{"compound": "Nb2PtSe4S2", "space_group": "C2/m", "method": "r2SCAN+rVV10", "occupied S 3p band center relative to the Fermi level [eV]": -3.72}